CdTl4P4Se (R3m)
functional: PET-MAD-S 1.6 (machine-learned potential)
cell volume (hexagonal axes, Z = 3): 837.4 Å³

Ba2GdSbO6 (Fm-3m)
functional: MACE-MPA-0 (machine-learned potential)
cell volume: 630.3 Å³
number of atoms in the cell: 40
volume per atom: 15.76 Å³

cubic ZnIn2S4 (Fd-3m)
functional: PBE
cell volume (56 atoms): 1273 Å³

Ba2LaGaO5 (Ama2)
functional: r2SCAN
cell volume (Z = 8): 1172 Å³